{"formula": "monoclinic ordered InSbSe1.5Te1.5", "sg": "#12", "xc": "r2SCAN+D3(BJ)", "unit cell volume [Å³]": 583.9, "number of atoms in the cell": 20}